| compound | space group | system | theory | remark | result |
|---|---|---|---|---|---|
| UPd5Al2 | I4/mmm | - | r²SCAN | - | density of states at the Fermi level 0.62 per eV per atom |
| YScAl | Cmcm | - | r²SCAN | metallic, and in good metals electrons carry most of the heat | bulk-to-shear modulus ratio 1.56; longitudinal sound velocity 5.64 km/s; transverse sound velocity 3.32 km/s; Debye velocity 3.68 km/s; Debye temp. 379 K; minimum lattice contribution to the thermal conductivity 0.82 W m-1 K-1 |
| CrRhPd2 | P4/mmm | - | r²SCAN | - | K0 189 GPa |
| rock-salt holmium nitride | - | hole transport | r2SCAN+SOC | The undoped crystal's own electrons and holes change the coefficient by 10 μV/K or more up to 10¹⁹ per cm³ at 600 K and up to 10²⁰ at 900 K, and the second set's often at heavier doping and lower temperature too. Those values, of which some even have their sign reversed, hang on the gap, and on giving electrons and holes the same relaxation time. r2SCAN usually makes a gap too narrow. In the DFT code and without spin-orbit coupling, HSE06 gives these bands a gap of 0.89 eV | thermopower at 300 K for a doping level of 1e+18 cm⁻³ 468 uV/K; thermopower at 300 K for a doping level of 1e+19 cm⁻³ 275 uV/K; thermopower at 300 K for a doping level of 1e+20 cm⁻³ 118 uV/K; thermopower at 300 K for a doping level of 1e+21 cm⁻³ 50 uV/K |